Computed values

Calculations on the (112̄0) surface of Al₂BGaP₄ (P3m1) (9.2 Å thin film) with DFT (PBEsol) yield a surface electron affinity of 4.11 eV.
Calculations on the (001) surface of La₃O₂₄Y₁₃ (C2) (outermost layer YO₂, subsurface Y₂O, YO₂ and O, from the bulk band edges) with r2SCAN meta-GGA yield a surface electron affinity of 0.95 eV.
Calculations on the (11-20) surface of BaB12H12 (P31c) (ending in half a plane of H over half a plane of H, half a plane of H, B, BH, B, half a plane of H and B, from the bulk band edges) with HSE06 hybrid DFT yield a surface electron affinity of 1.48 eV.
Calculations on the (011) surface of Br₁₀CoEr₆ (P1̄) (outermost layer Br, subsurface Br (out of ErBr), Br, Er (out of ErBr), Er and ErBr, from the bulk band edges) with r²SCAN+rVV10 (remark: 4f levels left out) yield a surface electron affinity of 3.84 eV.
Calculations on the (112̄0) surface of Bi₃O₆Sc (R3̄) (outermost layer Bi, subsurface O, from the bulk band edges) with HSE06 hybrid DFT yield a surface electron affinity of 1.82 eV.
With HSE06 hybrid DFT, we obtain for the (10-1) surface of SrTa2O6 (C2/m) (ending in O over O and Ta, from the bulk band edges) a surface electron affinity of 2.31 eV.
Calculations on the (201̄) surface of Cu₂GeS₃TeZn (Cm) (outermost layer Cu₂TeS, subsurface Ge, from the bulk band edges) with HSE06 hybrid DFT yield a surface electron affinity of 4.69 eV.
With HSE06 hybrid DFT, we obtain for the (001) surface of ErLaS₃ (P2₁/m) (outermost layer S, subsurface Er, from the bulk band edges) (remark: 4f levels left out) a surface electron affinity of 4.17 eV.
Calculations on the (11-20) surface of Ge8Te7Se (R3m) (ending in half a plane of Ge2Te4 over Ge, from the bulk band edges) with HSE06 hybrid DFT yield a surface electron affinity of 4.02 eV.
With r2SCAN meta-GGA, we obtain for the (010) surface of BaF₅Y (C2/c) (outermost layer 2 F, subsurface Ba, from the bulk band edges) a surface electron affinity of -0.84 eV.
With DFT (PBEsol), we obtain for the (001) surface of O₃Sr₂Zn (C2/c) (5.9 Å thin film) a surface electron affinity of 2.51 eV.
With HSE06 hybrid DFT, we obtain for the (110) surface of fluorite-type F₂Ra (11.2 Å thin film) a surface electron affinity of 0.66 eV.
With r2SCAN meta-GGA, we obtain for the (10-10) surface of LiEu4(CN2)3I3 (P63/mmc) (ending in Eu over EuN4, from the bulk band edges) a surface electron affinity of 1.55 eV.
Calculations on the (110) surface of LiNaSe₂Zn (C2/m) (11.4 Å thin film) with HISS yield a surface electron affinity of 2.80 eV.
Calculations on the (100) surface of ordered In₀.₆Ga₀.₄P (C2) (9.0 Å thin film) with r2SCAN meta-GGA yield a surface electron affinity of 3.39 eV.
Calculations on a sheet of NbSe2Cl2 (+2% uniaxial strain in its plane, at right angles to a shortest lattice vector, other dimensions held) with r2SCAN meta-GGA yield an electron affinity of 4.16 eV.